Computed values

DFT (r2SCAN) predicts that Pt3Cu4Zn [Immm] has an energy above hull (E_hull) of 25 meV atom⁻¹, an atomisation energy per atom of 4.52 eV atom⁻¹, a DOS at E_F of 0.33 per eV per atom, a bare electronic specific heat coefficient γ of 6.16 mJ/(mol K²), a ρ_calc of 14.23 g/cm^3 and a ΔH_f (incl. SOC) of -0.244 eV atom⁻¹.